[r2SCAN] ZrNi3 in R-3m: first-neighbor distance r(Ni–Ni) = 2.44 Å, shortest Zr–Ni bond length = 2.63 Å
[r2SCAN+rVV10] C7H12N4O5 in P21: shortest H–O bond length = 0.98 Å, shortest H–N bond length = 1.01 Å, shortest C–H bond length = 1.09 Å, first-neighbor distance r(N–N) = 1.13 Å, shortest C–O bond length = 1.24 Å
[r2SCAN] NiRh2Se4 in C2/m: shortest Rh–Se bond length = 2.45 Å, shortest Ni–Se bond length = 2.53 Å
[r2SCAN] AuGdPdSi2 in No. 119: first-neighbor distance r(Si–Si) = 2.31 Å, shortest Au–Si bond length = 2.51 Å, shortest Pd–Si bond length = 2.51 Å, shortest Gd–Si bond length = 3.18 Å